First-principles data

We ran r2SCAN, for the best-conducting or the mean polarisation on Al10Ta3Zn2 (C2/m) (remark: above a zero of ε1 at 0.62 eV that is too damped to count) and found that its energy of the lowest plasmon for the best-conducting or the mean polarisation is 17.56 eV.